1. Li2MgZnSb2 (space group P-4m2): BLYP hole effective mass (harmonic mean over directions) 0.144 m_e, Hill shear modulus 25.21 GPa, Hill Young's modulus EH 61.37 GPa, elastic constant C11 71.90 GPa, elastic constant C12 14.37 GPa
2. eringaite (Ca3Sc2Si3O12): r²SCAN static dielectric constant ε0 10.8